Simulation summary

Compound & Space group & Theory & Average plasma frequency [eV] \\
\hline
HfTaN$_2$ & P4/mmm & r2SCAN, from the Fermi surface & 9.77 \\